Calculated properties

Task: estimate the r2SCAN+rVV10 result for C14H9NOS in P21.
Answer: energy separation between the two highest valence bands 0.00 eV